First-principles data

According to VASP (PBEsol, Makov-Payne), fourfold-coordinated F next to Ti in Y2O3 at Δμ(O) = −2 eV (remark: Fermi level 2 eV below the conduction edge) has an energy of formation of 0.289 eV.